PBEsol predicts that TaAlCu4 (F-43m) has an E_form of 0.0 eV atom⁻¹. HSE06 predicts that cubic Ba₃Nb₂Tc₂O₁₂ (Pn3̄m, No. 224) has an E_form of -2.6 eV atom⁻¹. PET-OMat-S (machine-learned potential) predicts that Hf3ZrBi2As2 (P3m1) has an E_form of -0.6 eV atom⁻¹. r²SCAN predicts that AuCd-type MoPt has an E_form of -0.3 eV atom⁻¹. When MoB2 (hexagonal, P6/mmm) is measured, the formation enthalpy is -96.3 kJ/mol (298 K). LAK predicts that tetragonal MoB₂ (molybdenum diboride) (I4₁/amd, No. 141) has an E_form of -0.3 eV atom⁻¹. r²SCAN+U+rVV10 gives monoclinic Cu₂CdTe₃O₈Cl₂ (P2/c, No. 13) an E_form of -1.1 eV atom⁻¹. r²SCAN predicts that monoclinic Ba₂ThRuO₆ (C2/m, No. 12) has an E_form of -2.8 eV atom⁻¹. PBEsol predicts that orthorhombic ordered Ti₄Zn₀.₅Cd₀.₅ (Cmmm, No. 65) (remark: doubtful: it relaxed to a cell whose proportions differ from the given one's by over 8%) has an E_form of 0.0 eV atom⁻¹.